Computed values

With DFT (r2SCAN), we obtain for substitutional chlorine on the sulfur site neighboring substitutional titanium on the molybdenum site in 2H-MoS2 an E_rel (lowest found at r = 3.98 Å, q = -1, zero at the nearest pair) of 0.56 eV, an E_rel (lowest found at r = 4.61 Å, q = -1, zero at the nearest pair) of 0.98 eV and an E_rel (lowest found at r = 5.08 Å, q = -1, zero at the nearest pair) of 0.58 eV.

With DFT (r2SCAN), we obtain for substitutional titanium on the hafnium site neighboring a missing oxygen atom in baddeleyite-type HfO2 an E_rel (lowest found at r = 3.57 Å, q = +2, zero at the nearest pair) of 0.43 eV, an E_rel (lowest found at r = 3.73 Å, q = +2, zero at the nearest pair) of 0.50 eV, an E_rel (lowest found at r = 3.92 Å, q = +2, zero at the nearest pair) of 0.51 eV, an E_rel (lowest found at r = 4.28 Å, q = +2, zero at the nearest pair) of 0.37 eV, an E_rel (lowest found at r = 4.52 Å, q = +2, zero at the nearest pair) of 0.43 eV and an E_rel (lowest found at r = 4.77 Å, q = +2, zero at the nearest pair) of 0.47 eV.

With DFT (r2SCAN), we obtain for Al on Si's site next to S on Si's site in diamond cubic Si (Fd-3m) an E_rel (lowest found at r = 3.85 Å, q = +1, zero at the nearest pair) of 0.95 eV, an E_rel (lowest found at r = 4.52 Å, q = +1, zero at the nearest pair) of 1.07 eV and an E_rel (lowest found at r = 5.45 Å, q = +1, zero at the nearest pair) of 1.14 eV.